Task: estimate the r²SCAN result for Ba3Ti2O7 [Fmm2].
Answer: depth of the self-trapped electron's level 0.99 eV, electron self-trapping energy 0.24 eV and self-trapping energy of an electron on a metal or metalloid 0.24 eV

Task: estimate the r²SCAN result for Al1 O6 Y3 [Cmc2₁].
Answer: depth of the self-trapped electron's level 2.00 eV, electron self-trapping energy 0.61 eV and depth of the level of an electron self-trapped on Y 2.00 eV

Task: estimate the r²SCAN result for La6MoO12 [R-3].
Answer: depth of the self-trapped electron's level 1.73 eV and electron self-trapping energy 0.80 eV

Q: What does r²SCAN give for orthorhombic dicesium molybdate?
A: The depth of the self-trapped electron's level is 2.23 eV and the electron self-trapping energy is 1.01 eV.